Calculated properties

VO2 (P-1); r2SCAN+U and HSE06; static dielectric constant 11.3 [measured: VO2 (monoclinic, P21/c): static permittivity 30 (low-temperature insulating phase, approximate)]
Mg3AsBr3 (Pm); r2SCAN; static dielectric constant 6.1
CaAu2F8 (P4/mcc); r2SCAN; static dielectric constant 4.3
Hf2ON2 (P1); r2SCAN; static dielectric constant 24.7
Zn5Se4S (P3m1); r2SCAN; static dielectric constant 9.2
Ag(NO3)2 (P2_1/c); r2SCAN+rVV10 and HSE06; static dielectric constant 6.3
CsBiSe2 (R3m); PBEsol (remark: doubtful); static dielectric constant 30.5
SrO2 (Cmcm); LDA; static dielectric constant 6.5
CaZrGe2O7 (C2); r2SCAN; static dielectric constant 15.0
Ti2Fe3As2 (R3m); r2SCAN; static dielectric constant 55.7
Na2CdGeSe2S2 (C2); PBEsol; static dielectric constant 14.5
marcasite-type FeSe2 (Pnnm); r2SCAN; static dielectric constant 23.1
epsilon-GaTe; r2SCAN and r2SCAN+rVV10; static dielectric constant 10.2 [measured: GaTe (C2/m): static permittivity 9.7 (along c)]
Zn5Te4S (Imm2); r2SCAN and r2SCAN+rVV10; static dielectric constant 10.3
CsSbTe2 (R3m); PBEsol (remark: doubtful); static dielectric constant 34.0
CaTi3O7 (Pnma); r2SCAN; static dielectric constant 10.0
Ge3Si13 (P1); r2SCAN; static dielectric constant 12.2
Sr5Ge2N6 (C2/c); r2SCAN; static dielectric constant 24.7
V3O7(OH) (P2_1/m); r2SCAN+rVV10; static dielectric constant 15.1
Li3SbTe4 (I-42m); r2SCAN (remark: doubtful); static dielectric constant 8.9
SrTa2O6 (P4/mmm); r2SCAN (remark: doubtful: two programs disagree under PBEsol); static dielectric constant 97.9 [measured: SrTa2O6 (phase not stated): static permittivity 110]
zircon-type ScVO4 (I41/amd); r2SCANh; static dielectric constant 17.1
Mg3ZnS2Se2 (C2); r2SCAN; static dielectric constant 7.1
GaSe2 (P-1); r2SCAN+D4; static dielectric constant 9.6